Formula	Symmetry	Theory	Result
Ag2Zn3Tl3	R32	r²SCAN	volume of the unit cell (hexagonal axes, Z = 3) 500.3 Å³
CsAl(CO3)2	C2	PBE	volume of the unit cell 350.2 Å³; number of formula units Z 2; volume per atom 17.51 Å³
Ga4MgO8Zn	F-43m	PBEsol	volume of the unit cell 584.0 Å³; number of atoms in the cell 56
Co2Pd3Ge3	P63/mcm	r²SCAN	volume of the unit cell (Z = 2) 219.8 Å³
C4MoNb6Ta	P3m1	PBEsol	volume of the unit cell 163.1 Å³; number of atoms in the cell 12
N4NbZr3	Pm-3m	r²SCAN	volume of the unit cell (Z = 1) 93.76 Å³
Al2SeSn	I-42d	PBEsol	volume of the unit cell (Z = 4) 426.6 Å³; volume per atom 26.66 Å³
KNa2Au3SbP	R3m	r²SCAN	volume of the unit cell (hexagonal axes, Z = 3) 599.8 Å³
CsCaCl3	P4/mbm	LDA	volume of the unit cell 288.3 Å³; number of atoms in the cell 10
W2S3Se	Pm	GFN1-xTB (tight binding)	volume of the unit cell 103.6 Å³; number of formula units Z 1
CaIn4N4Na	P2/m	r²SCAN+rVV10	volume of the unit cell 161.6 Å³; number of formula units Z 1
Co2NiPd3Ti6	Cmmm	PBEsol	volume of the unit cell (Z = 2) 332.4 Å³; volume per atom 13.85 Å³
ferroelectric LiTaO3	R3c	SevenNet-l3i5+D3(BJ) (machine-learned potential)	volume of the unit cell (hexagonal axes, 30 atoms) 318.8 Å³; volume per atom 10.63 Å³
CoPdSi4	R-3m	PBEsol	volume of the unit cell (hexagonal axes, Z = 3) 253.4 Å³
Ti3VS3Se5	P3m1	rev-vdW-DF2	volume of the unit cell (Z = 1) 243.1 Å³
Bi3SbTe6	R-3m	r²SCAN+rVV10	volume of the unit cell (hexagonal axes, 60 atoms) 2071 Å³
Ti2MoSb2	I4/mmm	r²SCAN	volume of the unit cell (Z = 2) 212.6 Å³
YHfTiIr2	I-4m2	r²SCAN	volume of the unit cell 204.5 Å³; number of atoms in the cell 10
Hf2TaGe2	P4/mbm	r²SCAN	volume of the unit cell (10 atoms) 178.6 Å³; volume per atom 17.86 Å³
CdZnGa4O8	F-43m	PET-OMAD-S (machine-learned potential)	volume of the unit cell 613.6 Å³; number of formula units Z 4
InKO2	R-3m	SevenNet-l3i5 (machine-learned potential)	volume of the unit cell (hexagonal axes) 181.6 Å³; number of formula units Z 3; volume per atom 15.14 Å³
I16O80Pr15Sb	C2	r²SCAN	volume of the unit cell 3326 Å³; number of atoms in the cell 224
La2RuZn3	R-3m	PBEsol	volume of the unit cell (hexagonal axes) 343.3 Å³; number of formula units Z 3
Cu2MgZn3	Cmmm	SevenNet-l3i5 (machine-learned potential)	volume of the unit cell 184.4 Å³; number of formula units Z 2